Within PBEsol+DMFT, LuNbN2 in P63/mmc is found to have a highest long-lived on-site d-electron moment in the paramagnetic (PM) phase of 0.000 μ_B and a largest unscreened (instantaneous) d-shell local moment of 1.578 μ_B.
Within DFT-r2SCAN, the 121Sb Mössbauer spectrum of Sr3MgSb2O9 in P-3m1 is found to have a Sb IS vs. InSb of 8.59 mm/s, a Sb Mössbauer quadrupole coupling constant e²qQ of -2.27 mm/s, a zz component of the Sb electric-field-gradient tensor in its principal axis system of 5.18 ×10²¹ V/m² and an asymmetry parameter of the electric field gradient at Sb of 0.00.
Within r²SCAN, from the optical spectrum, Sc2Sn5 in Pmmn is found to have an intraband plasma frequency of 4.41 eV.
MnFe3Sn2(PO4)6 in R3 was studied in r²SCAN+U, where its zz component of the Mn electric-field-gradient tensor in its principal axis system equals 6.20 ×10²¹ V/m², its asymmetry parameter of the electric field gradient at Mn equals 0.00, its magnitude of the Mn quadrupole coupling constant equals 49.5 MHz and its highest pure quadrupole resonance frequency of manganese equals 14.9 MHz.
Within r²SCAN+SOC, ZnV2Te2O10 in P-1 is found to have a r²SCAN bandgap including SOC of 2.16 eV.
CaSnI4 in C2/m (at 300 K) was studied in r²SCAN+rVV10, where its a-axis lattice thermal conductivity equals 0.57 W/m·K, its κ_lat (b axis) equals 1.5 W/m·K and its c-axis phonon thermal conductivity kph equals 1.2 W/m·K.
Within AM05, B3N2P in Imm2 is found to have a me* of 0.28 m₀.
Within DFT-r2SCAN, KLi4Ag3F12 in Im-3 is found to have a site-resolved magnetic moment (Ag) of 0.37 μ_B and a site-resolved magnetic moment (F) of 0.07 μ_B.
Within r²SCAN, of the electrons alone, at long wavelengths, DyInO3 in Pnma is found to have an optical birefringence of 0.048 and a refractive index (RI) of 2.058.
Within r²SCAN+rVV10, Bi5Se8 in F-43m is found to have a real part of the dielectric function at 633 nm of 15 and an imaginary dielectric function ε2(633 nm) of 2.9.
Within DFT-PBEsol, Fe3Ga2Al in P4/mmm is found to have a frequency of the lowest Γ-point optical mode (negative values denote imaginary frequencies) of 140.5 cm^-1.
Within DFT-r2SCAN, Ti4VIr3 in I4/mmm is found to have a G-modulus of 83.6 GPa, a Young's modulus of 223 GPa, a Poisson's ratio (μ) of 0.33, a volumetric mass density of 11.6 g/cc and a bulk modulus of 220 GPa.
Within TM, LiCu2TaSeS3 in Imm2 (remark: doubtful: it includes the strain energy of another functional's geometry) is found to have a total energy with respect to the Cm-ordered phase of 1.513 meV atom⁻¹.
Within r²SCAN+D3(BJ)-ATM, a neutral In-site vacancy (site 1 of 4) in In4Ga3AlP8 in Pm (32-atom cell) (remark: doubtful) is found to have a net magnetic moment of the simulation cell (spin only) of 1 μ_B.
Ta5NbIr2 in P-4m2 was studied in DFT-r2SCAN, where its L* value equals 83, its a* (CIELAB colour) equals 1, its b* (CIELAB color) equals -3 and its CIE 1976 a,b chroma equals 3.
MnRh5Cu2 in I4/mmm was studied in DFT-r2SCAN, where its G-modulus equals 95.5 GPa, its Young's modulus equals 250 GPa, its Poisson's ratio (μ) equals 0.31, its volumetric mass density equals 10.9 g/cc, its bulk modulus equals 216 GPa and its universal anisotropic index equals 0.87.